r2SCAN+rVV10 run on Ag2HgSnSe4 (Pmn2_1, no. 31) finished: volume of the conventional unit cell (Z = 2) = 441.9 Å³
WC run on SrNi2Ge2 (I4/mmm, no. 139) finished: unit-cell volume = 174.5 Å³, number of formula units Z = 2
HSE12 run on Ag4Cu (I4/mmm, no. 139) finished: unit cell volume = 166.2 Å³, number of atoms in the cell = 10, volume per atom = 16.62 Å³
GGA-PBEsol run on Sc3Au2Zn2Ge2 (Cm) finished: cell volume (Z = 2) = 314.5 Å³, volume per atom = 17.47 Å³
rev-vdW-DF2 run on GeGa2Te4 (R-3m, no. 166) finished: unit cell volume (hexagonal axes, Z = 3) = 567.4 Å³
r²SCAN run on Rb2AgPS4 (P-1, no. 2) finished: cell volume (16 atoms) = 442.2 Å³, volume per atom = 27.64 Å³
SevenNet-0 (machine-learned potential) run on yttrium diboride (I4/mmm, no. 139) finished: cell volume = 92.38 Å³, number of formula units Z = 2
GGA-PBEsol run on GdCoPbSi2 (C2, no. 5) finished: conventional cell volume (Z = 2) = 186.2 Å³
r²SCAN run on CuPaO3 (C2/m) finished: volume of the conventional unit cell (40 atoms) = 698.0 Å³
r2SCAN+rVV10 run on Rb4YAc3Se8 (R-3m) finished: conventional cell volume (hexagonal axes) = 1656 Å³, number of atoms in the cell = 48
r²SCAN run on Y4Ag (I4/m, no. 87) finished: cell volume V = 297.3 Å³, number of atoms in the cell = 10
r2SCAN+rVV10 run on Ba9Zn4N (I4/m, no. 87) finished: cell volume V = 1059 Å³, number of atoms in the cell = 28
HSE run on InAl3P2SbAs (Cm, no. 8) finished: volume of the unit cell = 388.5 Å³, number of formula units Z = 2
MACE-MPA-0 (machine-learned potential) run on Ir3Rh (P63/mmc) finished: cell volume V = 228.7 Å³, number of formula units Z = 4
r2SCAN+D4 run on boron monoselenide (R-3m, no. 166) (remark: doubtful: the cell may not be fully relaxed) finished: unit-cell volume (hexagonal axes, Z = 6) = 195.1 Å³
r²SCAN run on NbAs (I41md) finished: cell volume (Z = 4) = 140.6 Å³